DFT results

When Sr2CaBN3 (P4/mmm) is calculated with r2SCAN shifted to the HSE06 gap, the computed onset energy in excess of the band gap Eg is 0.52 eV, the photon energy hν at the 10 per micron onset of direct absorption is 3.08 eV, the direct optical absorption coefficient α at λ = 589 nm is 0.23 per μm and the limiting efficiency of a 0.5-micrometre-thick solar cell based on the direct absorption spectrum is 15.1 %.
We ran r2SCAN+rVV10 on cubic LaBi(100)/orthorhombic ZnAs(100) (remark: this method failed a lab check: work of separation) and found that its W_sep is 0.66 J m-2.
When SrTeO3 (strontium tellurite) (C2) is calculated with r²SCAN, the incompressibility is 37 GPa.
When Bi2Ca2O7 (C2/m) (on the lattice of Ca2V2O7) is calculated with HSE, the computed direct band gap is 2.248 eV.